{"formula": "CrAu8", "sg": "I4/mmm", "xc": "PET-OMat-S (machine-learned potential)", "unit cell volume [Å³]": 317.5, "number of atoms in the cell": 18, "volume per atom [Å³]": 17.64}
{"formula": "Mo3B2", "sg": "P4/mbm", "xc": "PET-OMAD-S (machine-learned potential)", "unit cell volume [Å³]": 111.9, "number of formula units Z": 2, "volume per atom [Å³]": 11.19}
{"formula": "fcc Fe", "sg": "Fm-3m", "xc": "MACE-MPA-0 (machine-learned potential)", "remark": "not the ground state", "unit cell volume (4 atoms) [Å³]": 41.18}
{"formula": "D019 V3Sn", "sg": "P63/mmc", "xc": "SevenNet-0 (machine-learned potential)", "unit cell volume [Å³]": 125.1, "number of formula units Z": 2}
{"formula": "LaPdGe", "sg": "P4/nmm", "xc": "DFT-r2SCAN", "unit cell volume (Z = 2) [Å³]": 137.8}
{"formula": "Sc3AlInN5", "sg": "Cm", "xc": "DFT-r2SCAN", "unit cell volume [Å³]": 222.2, "number of atoms in the cell": 20}
{"formula": "AlPd2Cu", "sg": "P4/mmm", "xc": "DFT (LDA)", "unit cell volume [Å³]": 52.06, "number of formula units Z": 1}
{"formula": "Ga4AlSb5", "sg": "I-4", "xc": "DFT-PBEsol", "unit cell volume (20 atoms) [Å³]": 573.1}